Simulation summary

At the r2SCAN+SOC level, In2 S2 Se2 Zn1 (No. 1) shows a valence-band split-off energy of 0.22 eV, a valence-band spin splitting Δ$_v$ of 10 meV, a spin-splitting parameter α of the valence band of 0.29 eV Å, a conduction-electron spin splitting of 0.00 meV and a SOC-induced spin-splitting parameter α (conduction band) of 0.20 eV Å.

At the r2SCAN+SOC level, Br2 La2 O1 S1 (No. 26) shows a valence-band split-off energy of 0.27 eV, a valence-band spin splitting Δ$_v$ of 12 meV, a spin-splitting parameter α of the valence band of 0.24 eV Å and a conduction-electron spin splitting of 0.00 meV.

At the r2SCAN+SOC level, cubic antiperovskite rubidium auride oxide shows a valence-band split-off energy of 0.004 eV, a valence-band spin splitting Δ$_v$ of 0.00 meV, a spin-splitting parameter α of the valence band of 0.00 eV Å, a conduction-electron spin splitting of 0.00 meV and a SOC-induced spin-splitting parameter α (conduction band) of 0.00 eV Å.

According to r2SCAN+SOC, diamond cubic silicon (No. 227) has a valence-band split-off energy of 0.046 eV, a valence-band spin splitting Δ$_v$ of 0.00 meV, a spin-splitting parameter α of the valence band of 0.00 eV Å, a conduction-electron spin splitting of 0.00 meV and a SOC-induced spin-splitting parameter α (conduction band) of 0.00 eV Å.

At the r2SCAN+SOC level, MgCdSeS (P3m1) shows a valence-band split-off energy of 0.18 eV, a valence-band spin splitting Δ$_v$ of 0.00 meV and a conduction-electron spin splitting of 0.00 meV.

According to r2SCAN+SOC, Ba1 O6 Sb1 Sr1 Y1 (No. 216) has a valence-band split-off energy of 0.018 eV, a valence-band spin splitting Δ$_v$ of 0.00 meV and a conduction-electron spin splitting of 0.00 meV.

According to r2SCAN+SOC, As6 Ce2 Hf1 Sr3 (No. 12) has a valence-band split-off energy of 0.080 eV, a valence-band spin splitting Δ$_v$ of 0.00 meV, a spin-splitting parameter α of the valence band of 0.00 eV Å, a conduction-electron spin splitting of 0.00 meV and a SOC-induced spin-splitting parameter α (conduction band) of 0.00 eV Å.

According to r2SCAN+SOC, CdIn2Se4 (I-42m) has a valence-band split-off energy of 0.36 eV, a valence-band spin splitting Δ$_v$ of 0.00 meV and a conduction-electron spin splitting of 0.00 meV.

At the r2SCAN+SOC level, Lu2ZnSe4 (Fd-3m) shows a valence-band split-off energy of 0.44 eV, a valence-band spin splitting Δ$_v$ of 0.00 meV, a spin-splitting parameter α of the valence band of 0.00 eV Å, a conduction-electron spin splitting of 0.00 meV and a SOC-induced spin-splitting parameter α (conduction band) of 0.00 eV Å.

According to r2SCAN+SOC, NaLi2Sb (Fm-3m) has a valence-band split-off energy of 0.62 eV, a valence-band spin splitting Δ$_v$ of 0.00 meV, a spin-splitting parameter α of the valence band of 0.00 eV Å, a conduction-electron spin splitting of 0.00 meV and a SOC-induced spin-splitting parameter α (conduction band) of 0.00 eV Å.

At the r2SCAN+SOC level, Zn3BeTe4 (I-42m) shows a valence-band split-off energy of 0.88 eV, a valence-band spin splitting Δ$_v$ of 0.00 meV, a conduction-electron spin splitting of 8 meV and a SOC-induced spin-splitting parameter α (conduction band) of 0.25 eV Å.

At the r2SCAN+SOC level, Ba1 Ca1 Hf1 O6 Sn1 (No. 216) shows a valence-band split-off energy of 0.018 eV, a valence-band spin splitting Δ$_v$ of 0.00 meV and a conduction-electron spin splitting of 0.00 meV.